Calculated properties

Formula  Symmetry  Functional  Remark  Magnetic moment [μB/formula unit]
Os₃IrB₄  P-6m2  PBEsol  -  0.00
Fe2P2O7  C2/m  r²SCAN+U  -  0.00
Cu3(OH)2F4  P21/c  r²SCAN  -  0.00
ScTi2Nb  P4/mmm  r²SCAN  -  0.00
Mg2NF  P-3m1  r²SCAN  -  0.00
LiMnAsO  Pmma  r²SCAN  -  0.00
Sr₃RuO₅  C2/c  HSE06  -  0.00
NiPd  P4mm  RPBE  another spin order may be lower  1.00
MnCo₇  I4/mmm  r²SCAN  -  16.27
MnTi₁₅S₃₂  Cm  r²SCAN  the magnetic order is undecided  3.00
Cu₅Si₃  P2₁/m  r²SCAN  -  0.00
Ru₅Ni₃  Im-3m  PBEsol  another spin order may be lower  0.68
LaNi₄Ge  P-6m2  r²SCAN  -  0.00
La₂S₃  Pnma  r²SCAN+rVV10  -  0.00
Nd₅NSe₄  C2/m  r²SCAN  4f moments left out  0.00
SrCuS2O6  P21  HSE06  the magnetic order is undecided  0.5
Fe₃Ni₃O₈  R-3m  LDA (VWN)  doubtful; other calculations of this phase find no net moment  6.00
Mn₂SeTe  P3m1  PBE  not the ground state  9.93
FeTaO₄  F222  PBE  -  0.00
RbPaO₃  Pm-3m  r²SCAN+rVV10  -  0.00
monoclinic As₂Se₃  -  r²SCAN+rVV10  -  0.00
cubic BaTiO₃  Pm-3m  r²SCAN  -  0.00
NaCaCrF₆  P-31c  PBEsol  the magnetic order is undecided  3.00
La₆Pd₁₃Cd₄  Im-3m  r²SCAN  -  0.00
Tl2SnTe2  Cm  r²SCAN+rVV10  -  0.00
Cs₃GeF₅  Pm  r²SCAN  -  0.00
K2CuMnBr6  P4/mbm  r²SCAN+U+rVV10  -  4.31
GaAlAs2  P3m1  r²SCAN+rVV10  -  0.00
Cs₃Rb₂ThP₃  C2/m  r²SCAN+rVV10  -  0.00
ZnSi₃P₂  I-4m2  LAK  -  0.00
V₁₂Ga₃Si  Pmmm  r²SCAN  -  0.00
PtIn2GeS5  P32  r²SCAN+rVV10  -  0.00